Crystal; Symmetry; Case; Method; Result; expt.
BaSn2; P-3m1; -; PBEsol, quasi-harmonic to first order, at constant pressure, with the electrons' part, if any; Cp at 300 K (PBEsol) 75.0 J/(mol K); -
CaCu2Si2; I4/mmm; -; GGA-PBEsol; "lowest ω_opt(Γ) (< 0 if imaginary) 107.2 cm^-1; mean coefficient of linear thermal expansion at T = 300 K 12.82 ppm/K; Grüneisen parameter at 300 K 1.630; constant-pressure heat capacity at 300 K 116.00 J/(mol K); entropy at 298.15 K 141.95 J/(mol K)"; -
In(OH)3; Cc; -; PET-MAD, harmonic (on a structure that the potential relaxed and DFT didn't); "edge ratio ν_high/ν_low of the lowest-lying vibrational band gap predicted by an ML potential (1 for a gapless spectrum) 1.08; zero-point energy from a machine-learned potential 171.5 meV per atom; MLIP vibrational entropy S_vib at 298 K 98.0 J/(mol K); harmonic heat capacity at 298 K by a learned potential 96.6 J/(mol K)"; In(OH)3 (Im-3): standard entropy = 105 J/(mol K) (298 K)
Re3SnAs6; I4/mmm; element: Sn; r²SCAN+rVV10, harmonic; "upper-to-lower edge frequency ratio of the lowest phonon band gap (r2SCAN, 1 if no gap) 1; r2SCAN zero-point vibrational energy 35.0 meV per atom; entropy of lattice vibrations at 298 K at the r2SCAN level 296 J/(mol K); tin phonon band centre ωav (r2SCAN) 156 cm^-1; mean force constant of Sn (r2SCAN) 194 N/m; one-dimensional root-mean-square displacement of tin at 0 K from r2SCAN 0.0323 Å"; -
Lu2InH2; I4/mmm; element: In; r²SCAN, harmonic; "upper-to-lower edge frequency ratio of the lowest phonon band gap (r2SCAN, 1 if no gap) 6.22; r2SCAN zero-point vibrational energy 90.9 meV per atom; entropy of lattice vibrations at 298 K at the r2SCAN level 134.0 J/(mol K); indium phonon band centre ωav (r2SCAN) 112 cm^-1; mean force constant of In (r2SCAN) 92 N/m; one-dimensional root-mean-square displacement of indium at 0 K from r2SCAN 0.0386 Å"; -
CdHgS2; P-4m2; -; GGA-PBEsol; "Grüneisen parameter at 300 K 0.368; constant-pressure heat capacity at 300 K 93.28 J/(mol K); entropy at 298.15 K 159.72 J/(mol K)"; -
U3Rh2HgZn3; P-62m; -; PET-OMat, quasi-harmonic to first order, at constant pressure, on a structure that the potential relaxed and DFT didn't; constant-pressure heat capacity at 300 K from a machine-learning potential 226.8 J/(mol K); -
Pb2AlTaO6; Fm-3m; -; PBEsol, harmonic; "top-to-bottom frequency ratio of the lowest-lying gap in the PBEsol phonon spectrum (1 when there is no gap) 1.03; zero-point vibrational energy calculated with PBEsol 56.8 meV per atom; vibrational contribution to the entropy at T = 298 K from DFT-PBEsol 267 J/(mol K)"; -
In2GaAlAs4; P-42m; -; GGA-PBEsol; "lowest ω_opt(Γ) (< 0 if imaginary) 49.29 cm^-1; mean coefficient of linear thermal expansion at T = 300 K 4.501 ppm/K; Grüneisen parameter at 300 K 0.555; constant-pressure heat capacity at 300 K 186.56 J/(mol K); entropy at 298.15 K 280.96 J/(mol K)"; -
Hf2Au; I4/mmm; -; GGA-PBEsol; "lowest ω_opt(Γ) (< 0 if imaginary) 83.95 cm^-1; mean coefficient of linear thermal expansion at T = 300 K 8.671 ppm/K; Grüneisen parameter at 300 K 1.853; constant-pressure heat capacity at 300 K 75.06 J/(mol K); entropy at 298.15 K 136.77 J/(mol K)"; -
rock salt yttrium mononitride (YN); -; -; GGA-PBEsol; "mean coefficient of linear thermal expansion at T = 300 K 8.241 ppm/K; Grüneisen parameter at 300 K 1.754; constant-pressure heat capacity at 300 K 42.10 J/(mol K); entropy at 298.15 K 42.08 J/(mol K)"; heat capacity = 39.3 J/(mol K) (298 K), standard entropy = 37.7 J/(mol K) (298 K)
K2NaSb; P42/mmc; -; r²SCAN+rVV10, harmonic, at constant volume; CV(298 K) from r2SCAN harmonic phonons 97.6 J/(mol K); -
LiLaO; P4/nmm; -; PET-MAD, harmonic (on a structure that the potential relaxed and DFT didn't); "edge ratio ν_high/ν_low of the lowest-lying vibrational band gap predicted by an ML potential (1 for a gapless spectrum) 1.6; zero-point energy from a machine-learned potential 43.4 meV per atom; MLIP vibrational entropy S_vib at 298 K 81.3 J/(mol K); harmonic heat capacity at 298 K by a learned potential 66.3 J/(mol K)"; -
niobium monoboride (NbB); Fm-3m; -; PBEsol, quasi-harmonic to first order, at constant pressure; Cp at 300 K (PBEsol) 36.4 J/(mol K); -
ThTc2Ru2B4; P42; element: Th; PET-MAD, harmonic (on a structure that the potential relaxed and DFT didn't); "edge ratio ν_high/ν_low of the lowest-lying vibrational band gap predicted by an ML potential (1 for a gapless spectrum) 1.22; zero-point energy from a machine-learned potential 57.5 meV per atom; MLIP vibrational entropy S_vib at 298 K 207.9 J/(mol K); harmonic heat capacity at 298 K by a learned potential 181.8 J/(mol K); average vibrational frequency of Th from a machine-learning potential 91 cm^-1; single-axis rms vibrational amplitude of thorium at 298 K with a machine learning interatomic potential 0.074 Å"; -
ZrTiC2; P4/mmm; -; GGA-PBEsol; "mean coefficient of linear thermal expansion at T = 300 K 6.259 ppm/K; Grüneisen parameter at 300 K 1.711; constant-pressure heat capacity at 300 K 74.08 J/(mol K); entropy at 298.15 K 60.12 J/(mol K)"; -